Calculated properties

[DFT (r2SCAN)] MgCoRhSn (F-43m): plasma frequency = 3.39 eV, rms Fermi velocity = 5.31 ×10⁵ m/s, resistivity times mean free path = 24.0 ×10⁻¹⁶ Ω m²
[DFT (r2SCAN)] AuRhO2 (P63/mmc): isochoric specific heat at 298 K = 0.228 J/(g K)
[r2SCAN with HSE06 band edges] TiCu2Al/H-terminated diamond (111) interface (remark: this method failed its lab check): electron barrier = 4.74 eV, hole barrier = 0.55 eV
[DFT (r2SCAN)] Ba3In3Ga (C2/m): nearest neighbours (In–Ga) = 2.82 Å, nearest neighbours (In–In) = 3.15 Å, nearest neighbours (Ba–Ga) = 3.53 Å, nearest neighbours (Ba–In) = 3.60 Å
[r2SCAN+rVV10] amorphous In0.8Zn0.2O1.4 (remark: a learned potential made the glass): density = 6.73 g/cm³
[hybrid DFT (HSE06)] Ag2Te2S (C2/m): calculated band gap with spin-orbit coupling = 0.00 eV
[DFT (r2SCAN)] Hf2Pd2InSb (I-42d), (0 0 1) facet, a half layer of Pd termination above Hf2InSb: tensile surface stress averaged over directions = 1.7 N/m
[DFT (r2SCAN)] Ta4NiRh (I422): volume = 16.2 Å³ per atom
[DFT (r2SCAN)] NiPt (Pmmn): nearest neighbours (Ni–Pt) = 2.52 Å
[DFT (r2SCAN)] behierite (tantalum borate) (remark: without LO-TO splitting): highest zone-center phonon frequency = 1004 cm⁻¹
[r2SCAN+rVV10] C5H4LiNO3S (P-1): mean electron effective mass = 16.00 electron masses
[r2SCAN+U] CuMnFeO4 (P4122): magnetisation = 0.32 T
[r2SCAN+rVV10] Ca2PN3 (Cmc21): hole mass (harmonic mean over directions) = 1.689 m_e, median energy of the optical transitions = 8.190 eV
[DFT (r2SCAN)] BaPr2Sc2O7 (P42/mnm), for T = 600 K: lattice thermal conductivity within one 100 nm grain (a) = 2.0 W/(m K), lattice thermal conductivity within one 100 nm grain (b) = 2.0 W/(m K), lattice thermal conductivity within one 100 nm grain (c) = 1.8 W/(m K)
[hybrid DFT (HSE06)] ordered LaAl0.25Ga0.75 (Cm), (001) biaxial strain, ε = -2%: calculated band gap = 0.00 eV
[DFT (r2SCAN)] HfZr2Ni3PdAs4 (Pm): states at Fermi level with spin-orbit coupling = 0.14 per eV per atom
[DFT (r2SCAN)] CaHf2Rh3 (P4/mmm): colour CIELAB (L*) = 70, colour CIELAB (a*) = 7, colour CIELAB (b*) = 10, colour CIELAB (C*) = 12
[DFT (r2SCAN)] CuGeF6 (P21/c): mean electron effective mass = 12.00 electron masses
[hybrid DFT (HSE06)] YBiS3 (P21/m): electronic permittivity = 6.82, refractive index = 2.61, birefringence = 0.489, reflectance below the gap = 0.199, electronic polarisability = 20.3 Å³ per formula unit
[DFT (r2SCAN)] PbHg5Se2Te4 (Cm), at 2 GPa (remark: without LO-TO splitting): highest zone-center phonon frequency = 186 cm⁻¹
[DFT (r2SCAN)] Y6CrGe (Pmc21): volume = 29.3 Å³ per atom
[DFT (r2SCAN)] PdCuAl3 (Cmc21): formation energy = -0.41 eV per atom
[DFT (PBEsol)] MgGeH6 (R-3): density = 2.458 g/cm³, mean distance to the nearest neighbour = 1.719 Å, lattice constant a = 4.429 Å, lattice constant c = 12.29 Å, mean distance from the Mg site to its 6 nearest neighbours = 1.933 Å
[r2SCAN+rVV10 with HSE06 band edges] MoP (0001) on a CuInS2 (101) substrate (remark: this method failed a lab check: a barrier's change between two metals on one substrate): electron barrier = 0.44 eV, hole barrier = 0.75 eV